When Mo3Al2C (P4_132) is calculated with DFT-PBEsol, the unit cell volume is 317.4 Å³ and the number of atoms in the cell is 24.
When Ni2SnSe3 (R-3m) is calculated with r²SCAN+rVV10, the unit cell volume (hexagonal axes) is 692.6 Å³, the number of atoms in the cell is 36 and the volume per atom is 19.24 Å³.
When LaCuSb (P63/mmc) is calculated with DFT-HSE06, the unit cell volume is 148.7 Å³ and the number of formula units Z is 2.
We ran PET-OMAD-S (machine-learned potential) on Zn3GeSSe2Te (Pm) and found that its unit cell volume (8 atoms) is 183.6 Å³.
We ran r²SCAN+rVV10 on BiPS4 (Ibca) and found that its unit cell volume is 2290 Å³ and its number of formula units Z is 16.
We ran DFT-PBE on rock-salt YN (Fm-3m) and found that its unit cell volume is 117.4 Å³ and its number of atoms in the cell is 8.
We ran PET-OMat-S (machine-learned potential) on Zr4Mg (C2/m) and found that its unit cell volume (Z = 2) is 229.9 Å³ and its volume per atom is 22.99 Å³.
We ran DFT-r2SCAN on Nb3SnP2 (P-6m2) and found that its unit cell volume is 104.6 Å³ and its number of formula units Z is 1.
We ran DFT-r2SCAN on Ca5Cu2Cd (I4/mcm) and found that its unit cell volume is 918.1 Å³ and its number of formula units Z is 4.
When Heusler LiAg2In is calculated with DFT-PBEsol, the unit cell volume (Z = 4) is 275.4 Å³.
When In5AlAs4N2 (Pmm2) is calculated with SevenNet-l3i5 (machine-learned potential), the unit cell volume is 268.7 Å³, the number of atoms in the cell is 12 and the volume per atom is 22.39 Å³.
We ran r²SCAN+rVV10 on AgSbP2Te6 (R-3) and found that its unit cell volume (hexagonal axes) is 1834 Å³, its number of formula units Z is 6 and its volume per atom is 30.57 Å³.
When RuCuP (F-43m) is calculated with DFT (LDA), the unit cell volume (12 atoms) is 156.2 Å³.
When Mg6FeRu3 (R32) is calculated with DFT-r2SCAN, the unit cell volume (hexagonal axes) is 990.0 Å³ and the number of atoms in the cell is 60.
We ran HSEsol+SOC on Lu2Rh5B4 (Fmmm) and found that its unit cell volume (Z = 4) is 564.6 Å³ and its volume per atom is 12.83 Å³.
When FeSe (P4/nmm) is calculated with r²SCAN+rVV10 (remark: not the ground state; doubtful), the unit cell volume is 72.53 Å³ and the number of atoms in the cell is 4.
We ran TM on LiPtNiGa (F-43m) and found that its unit cell volume is 195.9 Å³ and its number of atoms in the cell is 16.
We ran r²SCAN+D3(BJ) on SnZnSe2 (R3m) and found that its unit cell volume (hexagonal axes) is 325.9 Å³ and its number of formula units Z is 3.
When CuAg2Zn (Imm2) is calculated with DFT-r2SCAN, the unit cell volume is 119.2 Å³ and the number of atoms in the cell is 8.
When Y4Sc3 (I4/mmm) is calculated with PET-OMAD-S (machine-learned potential), the unit cell volume is 386.2 Å³, the number of formula units Z is 2 and the volume per atom is 27.59 Å³.
When Al2Te5 (I4/m) is calculated with DFT (LDA), the unit cell volume is 414.1 Å³ and the number of atoms in the cell is 14.
We ran DFT-r2SCAN on SrNi2B2N (I4/mmm) and found that its unit cell volume is 134.5 Å³, its number of formula units Z is 2 and its volume per atom is 11.21 Å³.
We ran DFT-r2SCAN on KNb4O6 (P4/mmm) and found that its unit cell volume (11 atoms) is 141.9 Å³.
When PbCdTe2 (R-3m) is calculated with DFT-PBEsol, the unit cell volume (hexagonal axes, Z = 3) is 361.1 Å³.
When Sn2Ge3C (Cm) is calculated with DFT-PBEsol, the unit cell volume (12 atoms) is 262.7 Å³.
When Ni13ZnGe8 (P3_121) is calculated with DFT-r2SCAN, the unit cell volume (Z = 3) is 794.0 Å³.
We ran DFT (LDA) on Ge4S2SeTe (Pm) and found that its unit cell volume is 171.2 Å³ and its number of formula units Z is 1.
We ran DFT-PBEsol on Ni6PGaSn (P-6) and found that its unit cell volume is 108.9 Å³ and its number of atoms in the cell is 9.
When Cu2ZnSnSe4 (Ama2) is calculated with DFT-PBE, the unit cell volume is 771.7 Å³ and the number of atoms in the cell is 32.
When KY3Zn4Te2 (R3m) is calculated with DFT-r2SCAN, the unit cell volume (hexagonal axes) is 790.5 Å³ and the number of formula units Z is 3.
We ran DFT-r2SCAN on PtCo2NiGe4 (Pm) and found that its unit cell volume (Z = 1) is 110.9 Å³ and its volume per atom is 13.86 Å³.
When HoWC2 (Pnma) is calculated with DFT-PBE, the unit cell volume (Z = 4) is 206.9 Å³.